SrLaCuFeO<sub>5</sub> (space group P2/m, #10) / r2SCAN+U / volume of the unit cell (Z = 2) 229.0 Å³ / volume per atom 12.72 Å³
Mg<sub>3</sub>Ir<sub>2</sub>RhAl<sub>3</sub> (space group P-62m, #189) / PBEsol / cell volume 138.0 Å³ / number of formula units Z 1
GeAs (space group R-3m) / r²SCAN / unit cell volume (hexagonal axes) 544.3 Å³ / number of atoms in the cell 24
PbGe<sub>3</sub> (space group P-4m2, #115) / SevenNet-l3i5 (machine-learned potential) / volume of the conventional unit cell (Z = 1) 113.3 Å³
SrAgO2 (space group P4/mmm) / HSE06 / unit cell volume 59.43 Å³ / number of atoms in the cell 4
Bi6Mo2O15 (space group P1) / r2SCAN+rVV10 / volume of the conventional unit cell 348.9 Å³ / number of formula units Z 1
Heusler Ni2HfAl (space group Fm-3m) / PBE+D3 / unit cell volume (Z = 4) 219.5 Å³
TlIn<sub>3</sub>Br<sub>4</sub> (space group Pmmn, #59) / optB86b-vdW / volume of the conventional unit cell (Z = 2) 515.5 Å³
AgZnAlO<sub>3</sub> (space group P4/nmm, #129) / r²SCAN / cell volume V (12 atoms) 138.7 Å³ / volume per atom 11.56 Å³
BiSeCl (space group Pnma, #62) / PET-OMAD-S+D3(BJ) (machine-learned potential) / unit cell volume (Z = 4) 304.5 Å³
YTi3N5 (space group Cm) / r²SCAN / volume of the unit cell (18 atoms) 226.1 Å³ / volume per atom 12.56 Å³
Mg<sub>3</sub>Ca (space group Pm-3m, #221) / PBEsol / unit cell volume (Z = 1) 105.8 Å³
MnP (space group P-6m2, #187) / r²SCAN / cell volume 29.30 Å³ / number of formula units Z 1
LiNiSn<sub>2</sub> (space group P-3m1, #164) / PBEsol / unit-cell volume 79.28 Å³ / number of formula units Z 1
PrSbTe (space group P4/nmm, #129) / PBE / cell volume V 177.9 Å³ / number of formula units Z 2
NaHg (space group Pmma, #51) / PBEsol / unit cell volume 96.12 Å³ / number of formula units Z 2